{"compound": "BaB2Se6", "space_group": "C2/m", "method": "G0W0 with spin-orbit coupling", "calculated E_gap [eV]": 2.47}
{"compound": "C2H4S2", "space_group": "Pna21", "system": "at 1.5 GPa", "method": "LDA", "calculated E_gap [eV]": 1.74}